Computed values

orthorhombic Pt2Cu5Al (Pbam, no. 55) by r2SCAN -> ε″ (interband, 3 eV) 9.8, ε″ (interband, 5 eV) 5.5
AlN, Ga_Al-H_i by r2SCAN -> binding energy E_b for (Ga_Al–H_i)[+] formed from Ga_Al[0] + H_i[+] (> 0 is attractive) 0.02 eV, binding energy E_b for (Ga_Al–H_i)[-] formed from Ga_Al[0] + H_i[-] (> 0 is attractive) 0.04 eV
perovskite RbMnF3 (Pm-3m) by PBE0 -> Mn spin magnetic moment m_s 4.28 μB
Ba2Sr(AsO4)2 (R-3m) by r2SCAN -> in-plane (ab) electron effective mass 0.45 m0, m_e*[001] 0.42 m0